Computed values

HSE06 run on CaMg2FeH8 [P-3m1] finished: calculated energy band gap = 3.58 eV